{"compound": "BaTb2Te4", "space_group": "Pnma, No. 62", "method": "r²SCAN+rVV10", "remark": "4f levels left out", "calculated E_gap [eV]": 1.02}
{"compound": "V3Ru", "space_group": "Immm, No. 71", "method": "r²SCAN", "remark": "metallic, and in good metals electrons carry most of the heat", "κe (Wiedemann–Franz, 300 K) [W/(m·K)]": 74, "K/G": 2.44, "vl [km s⁻¹]": 6.80, "transverse wave speed cT [km s⁻¹]": 3.50, "Debye sound velocity vD [km s⁻¹]": 3.92, "Debye characteristic temperature [K]": 494, "minimum lattice thermal conductivity κ_min [W/(m·K)]": 1.4}
{"compound": "RaCd2Sb2", "space_group": "P-3m1, No. 164", "system": "P = 2 GPa", "method": "GGA-PBEsol", "softest optical mode frequency at q = 0 (negative if unstable) [cm⁻¹]": 39.26}
{"compound": "Al2Ge2O7", "space_group": "C2/c, No. 15", "method": "r²SCAN", "principal EFG component Vzz at the Al site [×10²¹ V/m²]": -2.13, "(Vxx − Vyy)/Vzz at the Al site": 0.35, "Al quadrupolar coupling constant CQ (absolute value) [MHz]": 7.56, "maximum aluminum nuclear quadrupole resonance (NQR) frequency [MHz]": 2.22, "principal EFG component Vzz at the Ge site [×10²¹ V/m²]": -5.41, "(Vxx − Vyy)/Vzz at the Ge site": 0.23}